First-principles data

| Crystal | Space group | Theory | Result |
|---|---|---|---|
| triclinic Li2Tl2STeSe2 | P1 | HSEsol | volume of the conventional unit cell (8 atoms) 214.8 Å³ |
| In2GaAlP4 | Cm | r²SCAN | volume of the unit cell 366.6 Å³; number of formula units Z 2; volume per atom 22.91 Å³ |
| HfSn3O8 | C222 | PET-MAD-S 1.6 (machine-learned potential) | unit cell volume 330.3 Å³; number of formula units Z 2 |
| orthorhombic magnesium lanthanum nitride MgLa3N | Pmmm | r²SCAN | cell volume (Z = 1) 140.8 Å³; volume per atom 28.16 Å³ |
| orthorhombic NaAuIn3Sn intermetallic | Cmcm | r²SCAN | cell volume (24 atoms) 594.0 Å³ |
| monoclinic Hg2Zn2Se3Te | Pm | Stillinger-Weber (force field) | unit cell volume 214.1 Å³; number of formula units Z 1 |
| tetragonal strontium copper antimonide SrCu2Sb2 | P4/nmm | r²SCAN | unit cell volume (Z = 2) 224.3 Å³ |
| orthorhombic thallium mercury iodide Tl2HgI4 | Ama2 | r2SCAN+rVV10 | unit cell volume (Z = 4) 1100 Å³ |
| Ca3Pd12Ag | Im-3m | BEEF-vdW | unit cell volume (Z = 2) 566.7 Å³; volume per atom 17.71 Å³ |
| tetragonal barium zinc tin silicide BaZnSnSi2 | I-4m2 | rev-vdW-DF2 | unit-cell volume (10 atoms) 243.5 Å³; volume per atom 24.35 Å³ |
| Ba2CaTe3 | P-3m1 | SevenNet-l3i5 (machine-learned potential) | cell volume (6 atoms) 240.0 Å³; volume per atom 40.00 Å³ |
| hexagonal RbKNaBi intermetallic | P63mc | PET-MAD-S 1.6 (machine-learned potential) | volume of the conventional unit cell 336.3 Å³; number of formula units Z 2 |
| AuO2 | P42/mnm | r2SCAN+rVV10 | conventional cell volume 70.14 Å³; number of atoms in the cell 6 |
| orthorhombic Mg5SSe4 | Immm | r²SCAN | unit cell volume 396.2 Å³; number of formula units Z 2 |
| orthorhombic nickel cobalt silicide NiCo3Si8 | Cmmm | SevenNet-0 (machine-learned potential) | unit cell volume (24 atoms) 311.6 Å³; volume per atom 12.98 Å³ |
| Ba2(PO4)I | P21/c | r2SCAN+rVV10 | unit cell volume (32 atoms) 701.8 Å³ |
| trigonal sodium cadmium indium chloride NaCdInCl6 | P312 | r²SCAN | conventional cell volume 231.4 Å³; number of formula units Z 1 |
| Ca3Zr3In2C2 | P-4m2 | r²SCAN | unit cell volume (10 atoms) 215.3 Å³ |
| Y3PbC | Pm-3m | LDA | cell volume 110.9 Å³; number of atoms in the cell 5 |
| diamond-cubic Ge | Fd-3m | PBE | cell volume V (8 atoms) 192.0 Å³ |
| trigonal BiAlTeO6 | P312 | r²SCAN | conventional cell volume (Z = 1) 112.0 Å³ |
| triclinic SbNH3Cl5 | P1 | optB86b-vdW | unit-cell volume (10 atoms) 199.7 Å³ |
| Co2Pt6Ni | Fmmm | PBEsol | unit-cell volume (36 atoms) 490.6 Å³; volume per atom 13.63 Å³ |
| orthorhombic ordered GaSe0.2S0.8 | Immm | r2SCAN+SOC | unit cell volume (20 atoms) 366.6 Å³ |
| orthorhombic strontium manganese hafnium nitride SrMn3HfN5 | Cmcm | r²SCAN | unit-cell volume 512.0 Å³; number of formula units Z 4 |
| monoclinic Nb6C5 | - | PET-OMAD-S (machine-learned potential) | cell volume V (22 atoms) 263.2 Å³ |
| tetragonal Pd5Ag2Bi intermetallic | I4/mmm | r²SCAN | conventional cell volume 266.2 Å³; number of atoms in the cell 16 |
| CsCo2H4 | F-43m | r²SCAN | unit cell volume 459.5 Å³; number of atoms in the cell 28 |
| CoNi3Ge3Sb | Pm | r²SCAN | cell volume V (Z = 1) 113.2 Å³ |
| cubic Sr(NO3)2 | Pa-3 | HSE06 | cell volume 483.8 Å³; number of atoms in the cell 36 |
| rhombohedral yttrium scandium gallium nitride Y2ScGaN4 | R-3m | PET-OMAD-S (machine-learned potential) | volume of the unit cell (hexagonal axes) 293.6 Å³; number of atoms in the cell 24 |
| S7O6F30 | R-3 | rVV10 | unit cell volume (hexagonal axes, 129 atoms) 1502 Å³ |